Simulation summary

With r2SCAN, we obtain for triclinic BaSrCeBiO₆ (P1̄) a conventional cell volume (Z = 2) of 328.0 Å³.

With r2SCAN, we obtain for monoclinic Ge₂SnTe₄ (C2/m) a volume of the unit cell (14 atoms) of 425.5 Å³.

Calculations on CaPb (P4/mmm) with PET-OMat-S (machine-learned potential) yield a cell volume (2 atoms) of 60.37 Å³.

Calculations on monoclinic Co₂F₅ (C2/c) with r²SCAN+U yield a volume of the conventional unit cell (Z = 4) of 335.4 Å³.